Calculated properties

compound, symmetry, method, DOS at the Fermi level [per eV per atom]
InAuNd, P-62m, DFT-r2SCAN, 0.44